monoclinic Ni$_{2}$PdPt$_{2}$ [C2/m, No. 12] / r2SCAN + SOC / magnetic anisotropy constant K: 4.21 MJ/m³ / E$_{MCA}$: 0.89 meV per magnetic atom / magnetocrystalline anisotropy field μ₀H_A: 22 T / magnetic hardness parameter κ: 4.70 / theoretical (BH)_max: 48 kJ/m³ / magnetic polarization J (spin only): 0.49 T